Calculated properties

Within PBE force theorem, Monte Carlo, Co<sub>2</sub>TaGa (Fm-3m) (transition: Curie) is found to have a Curie temperature from the magnetic force theorem of 357 K.

Within HSE06, K<sub>4</sub>MnPd<sub>3</sub>F<sub>12</sub> (P-1) is found to have an average volume per atom of 15.4 Å³/atom.